- Ni2Zn (P-3m1): DFT-r2SCAN net magnetic moment 0.14 μB/formula unit
- NiPt (Amm2): PBEsol+SOC (remark: another spin order may be lower) magnetic moment 1.01 μB per formula unit
- HfNiO3 (R3c): DFT-PBEsol total spin moment 0.00 μB/formula unit
- LaMg2O6Ru (C2/m): r²SCAN+rVV10 total magnetic moment per formula unit 0.00 μB
- Al2Ti5N3 (R-3m): DFT-r2SCAN total magnetic moment 0.00 μB per formula unit
- α-O3Ti2: DFT-PBE net moment 0.00 μB/formula unit
- MnPSi (Cmce): DFT-PBE net magnetic moment per f.u. 0.00 μB
- tetragonal Mn2Sb (P4/nmm): revPBE magnetic moment 1.25 μB/formula unit
- BaMoO3 (C222_1): r²SCAN+U magnetic moment 0.00 μB/formula unit
- CoCrH6 (R-3): DFT-r2SCAN (remark: another spin order may be lower) magnetic moment per formula unit 3.00 μB
- O6SrTa2 (P4/mmm): DFT-r2SCAN magnetic moment per formula unit 0.00 μB
- CuGdGe24HP5Si32 (P1): DFT-r2SCAN (remark: the magnetic order is undecided) magnetic moment 7.00 μB/formula unit
- MnTe3 (P2_1/m): r²SCAN+SOC (remark: another spin order may be lower) total spin moment 2.65 μB/formula unit
- Al5CoCu2NiRu (Amm2): DFT-PBEsol total spin moment per formula unit 0.1 μB
- Ti3Ga2Al (P4/mmm): DFT-r2SCAN magnetic moment 0.00 μB/formula unit
- FeH4Rb2 (I4/mmm): DFT (LDA) (remark: another spin order may be lower) total spin moment per formula unit 2.00 μB
- CoFe4Ni3 (R3m): DFT-PBEsol (remark: another spin order may be lower) magnetic moment per formula unit 13.05 μB
- O7SbVZr (P2/c): r²SCAN+rVV10 net magnetic moment 0.00 μB per formula unit
- NiMo17N36 (R3m): DFT-r2SCAN total magnetic moment per formula unit 0.00 μB
- GaLiSi (F-43m): DFT-r2SCAN magnetic moment per formula unit 0.00 μB
- La2Co3CuGe4 (P-4m2): DFT-r2SCAN total spin moment 0.00 μB/formula unit
- Ag2MnS8V3 (R3m): r²SCAN+rVV10 magnetic moment 8.00 μB/formula unit
- Co3Se8 (R-3): DFT-r2SCAN net magnetic moment 1.00 μB per formula unit
- Cu2MnSe2SnTe2 (C2): r²SCAN+rVV10 total magnetic moment 0.00 μB/formula unit
- InSSb (C2/m): r²SCAN+rVV10 total spin moment 0.00 μB/formula unit
- Au4Hf (I4/m): DFT-PBEsol total spin moment 0.00 μB/formula unit
- elpasolite BiCl6Cs2Na: r²SCAN+rVV10 total spin moment per formula unit 0.00 μB
- L10 GaMn (P4/mmm): DFT-r2SCAN (remark: other calculations of this phase find no net moment) net magnetic moment 2.91 μB/formula unit
- BiNbSn2 (Fmmm): r²SCAN+rVV10 magnetic moment 0.00 μB/formula unit
- KNaO (P4/nmm): DFT-r2SCAN total magnetic moment per formula unit 0.00 μB
- Mn2PtPdNi4 (Pmmm): DFT-PBEsol (remark: another spin order may be lower) net moment 9.22 μB/formula unit
- N3TaZn2 (Cmc2_1): r²SCAN+rVV10 total moment μ_tot 0.00 μB per formula unit